Calculated properties

compound & space group & case & theory & result \\
\hline
Sc2O2(SeO3) & P21/c & 300 K & DFT (r2SCAN) & lattice thermal conductivity 3.8 W/(m K); isotopically pure lattice thermal conductivity 3.8 W/(m K); lattice thermal conductivity in 100 nm grains 2.7 W/(m K); lattice thermal diffusivity 1.6 mm²/s; isochoric heat capacity 2.32 MJ/(m³ K); heat capacity weighted anharmonic linewidth percent of frequency 1.8 \\
La5P4F & I4 & - & r2SCAN+rVV10 & bulk modulus 65 GPa \\
Nb2Rh2B3 & C2/c & - & DFT (r2SCAN) & net magnetic moment 0.00 μB/atom \\
Zn2(BO3)(OH) & P21 & - & DFT (r2SCAN) & volume 11.8 Å³/atom \\
BaAg3Cd2 & P6/mmm & - & DFT (r2SCAN) & plasma frequency 5.25 eV; rms Fermi velocity 8.17 ×10⁵ m/s; resistivity times mean free path 15.5 ×10⁻¹⁶ Ω m²; lowest plasma frequency 4.23 eV; highest plasma frequency 6.84 eV; resistivity times mean free path along best axis 9.86 ×10⁻¹⁶ Ω m² \\
Ti5NbRu6 & Immm & - & hybrid DFT (HSE06) & density of states within about 0.4 eV of the Fermi level 0.237 states/eV per atom \\
Ca3In2O6 & I4/mmm & pressure: 12 GPa & DFT-PBEsol & calculated smallest direct gap 2.145 eV \\
TmNiGa2 (010) & Cmcm & top layer Tm, then 2 Ga & DFT (r2SCAN) & outer atoms move out from slab middle (Tm) -0.16 Å \\